First-principles data

Formula & Space group & Functional & Result & observed \\
\hline
BaPdWO6 & P312 & DFT (r2SCAN) & isochoric heat capacity (50 K) 38.7 J/(mol K); isochoric heat capacity (100 K) 78.3 J/(mol K); isochoric heat capacity (200 K) 135.9 J/(mol K); isochoric heat capacity (298 K) 171.0 J/(mol K); isochoric heat capacity (600 K) 207.9 J/(mol K); isochoric heat capacity (1000 K) 217.8 J/(mol K) & - \\
Fe3Co & Cmmm & DFT (r2SCAN) & vibrational entropy (50 K) 2.8 J/(mol K); vibrational entropy (100 K) 20.0 J/(mol K); vibrational entropy (200 K) 63.2 J/(mol K); vibrational entropy (298 K) 97.2 J/(mol K); vibrational entropy (600 K) 162.8 J/(mol K); vibrational entropy (1000 K) 212.8 J/(mol K) & - \\
Mn2Co & C2/m & DFT (r2SCAN) & energy above hull 116 meV/atom; cohesive energy 3.84 eV/atom; states at Fermi level 0.59 per eV per atom; unenhanced Sommerfeld coefficient 4.20 mJ/(mol K²); density 7.44 g/cm³ & - \\
ScMgZrAl & F-43m & DFT (r2SCAN) & energy above hull 71 meV/atom; cohesive energy 4.00 eV/atom; states at Fermi level 0.58 per eV per atom; unenhanced Sommerfeld coefficient 5.48 mJ/(mol K²); density 3.82 g/cm³ & - \\
rutile tin(IV) oxide (SnO2) & P42/mnm & DFT-PBEsol & entropy at 298.15 K 56.10 J/(mol K) & standard entropy = 49.04 J/(mol K) (298.15 K) \\
CaMg4Pd5 & P4/mmm & DFT (r2SCAN) & energy above hull 26 meV/atom; cohesive energy 3.62 eV/atom; states at Fermi level 0.38 per eV per atom; unenhanced Sommerfeld coefficient 9.0 mJ/(mol K²); density 6.63 g/cm³ & - \\
LaIr2B2C & I4/mmm & DFT (r2SCAN) & energy above hull 68 meV/atom; cohesive energy 7.00 eV/atom; states at Fermi level 0.37 per eV per atom; unenhanced Sommerfeld coefficient 5.28 mJ/(mol K²); density 11.74 g/cm³; formation energy with spin-orbit coupling -0.634 eV/atom & - \\
VCo & Pm-3m & PBEsol+DMFT & electronic heat capacity coefficient γ 26.20 mJ/(mol K²) & - \\
TiNiRhSn & I-4m2 & DFT (r2SCAN) & energy above hull 68 meV/atom; cohesive energy 5.08 eV/atom; states at Fermi level 0.19 per eV per atom; unenhanced Sommerfeld coefficient 1.76 mJ/(mol K²); density 9.12 g/cm³; formation energy with spin-orbit coupling -0.563 eV/atom & - \\
strontium pernitride (SrN2) & I4/mmm & DFT (r2SCAN) & vibrational entropy (50 K) 5.1 J/(mol K); vibrational entropy (100 K) 20.1 J/(mol K); vibrational entropy (200 K) 51.0 J/(mol K); vibrational entropy (298 K) 73.8 J/(mol K); vibrational entropy (600 K) 119.1 J/(mol K); vibrational entropy (1000 K) 154.8 J/(mol K) & - \\
Ca2PtIn & P4/mmm & DFT (r2SCAN) & energy above hull 81 meV/atom; cohesive energy 3.80 eV/atom; states at Fermi level 0.46 per eV per atom; unenhanced Sommerfeld coefficient 4.32 mJ/(mol K²); density 6.62 g/cm³; formation energy with spin-orbit coupling -0.713 eV/atom & - \\
WRu3 & Imm2 & DFT (r2SCAN) & energy above hull 40 meV/atom; cohesive energy 6.72 eV/atom; states at Fermi level 0.78 per eV per atom; unenhanced Sommerfeld coefficient 7.32 mJ/(mol K²); density 14.37 g/cm³; formation energy with spin-orbit coupling -0.007 eV/atom & - \\